Rb3Ac(BO3)2 [P-3m1, No. 164] by r2SCAN => cell volume V 213.0 Å³, number of formula units Z 1, volume per atom 17.75 Å³
Ba2Bi2O2Se3 [C2/m, No. 12] by PBE => cell volume V 495.0 Å³, number of atoms in the cell 18